First-principles data

Calculations on Mo6 Ni7 (R-3m, No. 166) with PET-OMat-S (machine-learned potential) yield a volume of the unit cell (hexagonal axes) of 500.6 Å³ and a number of atoms in the cell of 39.

Calculations on Ag1 N1 Rh1 Sr2 (P4/mmm, No. 123) with DFT (LDA) yield a volume of the unit cell (5 atoms) of 103.1 Å³.

With DFT (r2SCAN), we obtain for InGa2AlSb4 (C2) a volume of the unit cell (16 atoms) of 488.0 Å³ and a volume per atom of 30.50 Å³.

With DFT (PBE), we obtain for Ge2 Pd1 Pt3 Si2 (Pm, No. 6) a volume of the unit cell (Z = 1) of 129.5 Å³.

Calculations on S1 Se3 Tl2 Y2 (P3m1, No. 156) with DFT (r2SCAN) yield a volume of the unit cell of 227.0 Å³ and a number of formula units Z of 1.

Calculations on Cr2 Ga3 Li1 O8 (R3m, No. 160) with PBE+U yield a volume of the unit cell (hexagonal axes, 42 atoms) of 449.8 Å³.

Calculations on Cd2 Pb1 S3 (I-4m2, No. 119) with PET-MAD-S 1.6 (machine-learned potential) yield a volume of the unit cell (Z = 2) of 341.0 Å³.

With r²SCAN+rVV10, we obtain for Tl3POS3 (P63) a volume of the unit cell (16 atoms) of 422.4 Å³.

With DFT (r2SCAN), we obtain for B2 Pt6 Y1 (P6/mmm, No. 191) a volume of the unit cell (9 atoms) of 147.1 Å³.

Calculations on Ni1 Rh1 Sc1 Si2 (I-4m2, No. 119) with DFT (r2SCAN) yield a volume of the unit cell (10 atoms) of 145.3 Å³ and a volume per atom of 14.53 Å³.

With DFT (r2SCAN), we obtain for TiV3C2P2 (P3m1) a volume of the unit cell (8 atoms) of 90.94 Å³.

With DFT (r2SCAN), we obtain for Co1 Fe2 N1 Pd1 (Pmma, No. 51) a volume of the unit cell of 112.6 Å³ and a number of formula units Z of 2.

Calculations on TiNbSe2Te2 (P3m1) with r²SCAN+rVV10 yield a volume of the unit cell (Z = 1) of 147.7 Å³.

With DFT (r2SCAN), we obtain for Mo5 Nb2 Ta4 W1 (I4/mmm, No. 139) a volume of the unit cell of 400.0 Å³, a number of formula units Z of 2 and a volume per atom of 16.67 Å³.

With PET-OMAD-S (machine-learned potential), we obtain for Ga4Al3N3Sb4 (R3m) a volume of the unit cell (hexagonal axes, Z = 3) of 843.8 Å³.

With MS1, we obtain for As1 Ge5 Nb3 (C2, No. 5) a volume of the unit cell of 286.9 Å³ and a number of atoms in the cell of 18.

Calculations on Co1 F6 In1 K2 (Fm-3m, No. 225) with PET-OMat-S (machine-learned potential) yield a volume of the unit cell of 651.8 Å³ and a number of formula units Z of 4.

With r²SCAN+rVV10, we obtain for O9 Te4 (R-3, No. 148) a volume of the unit cell (hexagonal axes, 78 atoms) of 1090 Å³.

Calculations on Eu2O2Br (C2/m) with DFT (PBE) yield a volume of the unit cell (20 atoms) of 424.4 Å³.

With DFT (r2SCAN), we obtain for LiCa2YHf3ZrO12 (P41) a volume of the unit cell (Z = 4) of 1000 Å³.

Calculations on Ge2 Pd3 Pt2 Sn3 (P3m1, No. 156) with optB88-vdW yield a volume of the unit cell (Z = 1) of 217.0 Å³.

Calculations on Al2 Mn1 O6 Ti1 (R3, No. 146) with hybrid DFT (HSE06) (remark: not the ground state) yield a volume of the unit cell (hexagonal axes) of 284.3 Å³, a number of atoms in the cell of 30 and a volume per atom of 9.478 Å³.

With MACE-MPA-0 (machine-learned potential), we obtain for MgZn2Te3 (P-3m1) a volume of the unit cell (6 atoms) of 148.7 Å³.

Calculations on Al3 Cu1 Ni1 Pd1 Y3 (P-6, No. 174) with SevenNet-0 (machine-learned potential) yield a volume of the unit cell of 174.1 Å³ and a number of formula units Z of 1.